- Zr2STe3 (space group P-3m1): rev-vdW-DF2 unit cell volume 337.1 Å³, number of formula units Z 2
- sodium lithium phosphide NaLi2P (space group R3m): DFT-r2SCAN unit cell volume (hexagonal axes, 12 atoms) 230.8 Å³
- zinc-blende InP (space group F-43m): MACE-MPA-0+D3(BJ) (machine-learned potential) unit cell volume (8 atoms) 207.7 Å³
- intermetallic Nb6PtPb (space group Pm-3): DFT-r2SCAN unit cell volume (8 atoms) 145.4 Å³
- ordered Mg0.5Hg0.5S0.25Se0.75 (space group P3m1): MACE-MPA-0 (machine-learned potential) unit cell volume 224.8 Å³, number of atoms in the cell 8
- AsBiF12Li2 (space group P-1): DFT-PBE (remark: doubtful) unit cell volume 221.9 Å³, number of formula units Z 1
- hafnium tantalum niobium carbide HfTa2NbC4 (space group I4/mmm): PET-MAD-S 1.6 (machine-learned potential) unit cell volume 182.2 Å³, number of formula units Z 2
- cubic calcium titanate: DFT-r2SCAN unit cell volume 57.10 Å³, number of atoms in the cell 5
- ordered Ta0.5Nb0.5SbO5 (space group Amm2): DFT-HSE06 unit cell volume (28 atoms) 470.7 Å³
- TiCoGe (space group P-62m): MACE-MPA-0 (machine-learned potential) unit cell volume (9 atoms) 123.9 Å³, volume per atom 13.77 Å³
- barium strontium zinc fluoride Ba3SrZn3F14 (space group P31m): DFT-r2SCAN unit cell volume 312.1 Å³, number of atoms in the cell 21
- ordered Mg0.75Zn0.25O (space group Amm2): rigid-ion Morse (force field) unit cell volume 199.9 Å³, number of atoms in the cell 16
- ordered CdS0.5Se0.5 (space group R-3m): DFT-PBE unit cell volume (hexagonal axes) 267.3 Å³, number of atoms in the cell 12, volume per atom 22.27 Å³
- NbW2Re (space group P4mm): DFT-PBEsol unit cell volume (4 atoms) 63.30 Å³
- Na4SnS4 (sodium tetrathiostannate) (space group P-421c): r2SCAN+rVV10 unit cell volume 417.6 Å³, number of atoms in the cell 18
- sodium gold telluride NaAuTe (space group Pnma): DFT-r2SCAN unit cell volume (Z = 4) 362.0 Å³